Computed values

Pt₂MgSi₂ in Cmcm
functional: PET-OMat-S (machine-learned potential)
energy of formation: -0.68 eV per atom